Computed values

At the DFT-r2SCAN level, BaSO₄ (barium sulfate) (space group P4₂/mcm) shows a ρ_calc of 3.81 g/cc, a ΔE vs. competing phases of 194 meV per atom and a cohesive energy per atom of 4.96 eV per atom. Experiment gives BaSO4 (Pnma) a cohesive energy of 2929 kJ/mol (298 K, enthalpy of atomisation at 298.15 K). Experiment gives BaSO4 (rhombic, Pnma) a density of 4.5 g/cm³. At the DFT-r2SCAN level, V₆TeSe (space group P3̄) shows a ρ_calc of 7.702 g/cc, a mean nearest-neighbour distance of 2.457 Å, an a of 6.786 Å and a c of 8.308 Å. At the DFT-r2SCAN level, rock-salt TaC (space group Fm-3m) (+1.6% biaxial strain in the (001) plane) shows a ρ_calc of 13.99 g/cc, a mean nearest-neighbour distance of 2.224 Å, a shortest C nearest-neighbour distance of 2.224 Å, a longest C–X distance (X = first-shell neighbor) of 2.270 Å and an out-of-plane strain normal to (001) of -0.459 %. In experiments on unstrained TaC (fcc, Fm-3m), the density is 14.48 g/cm³. According to r2SCAN+rVV10, Si₀.₈Mg₀.₂O₀.₂₅₇N₁.₀₂₉ glass (remark: a learned potential made the glass) has a density d of 2.96 g/cc. At the DFT-r2SCAN level, Nb4W5Ta (space group P4/mmm) shows a ρ_calc of 14.53 g/cc, a mean nearest-neighbour distance of 2.795 Å, an a of 3.228 Å, a c of 16.14 Å and an avg. NN distance at the Ta site (8 neighbors) of 2.798 Å. According to r2SCAN+rVV10, 81.8In₂O₃·9.1SnO₂·9.1WO₃ glass (remark: a learned potential made the glass) has a volumetric mass density of 6.841 g/cc, a Young's modulus (Y) of 100.580 GPa, a mean coordination of the cations of 5.537, a mean bond distance of 2.134 Å and a formation energy of -1.807 eV per atom. At the r2SCAN+U level, the magnesium beryllium fluoride Mg₂BeF₆ (space group Pnma) shows a ρ_calc of 3.01 g/cc. According to DFT-r2SCAN, KNaBa2CrRu2TaO12 (space group Cmme) has a ρ_calc of 6.51 g/cc, a ΔE vs. competing phases of 70 meV per atom and a cohesive energy per atom of 5.45 eV per atom.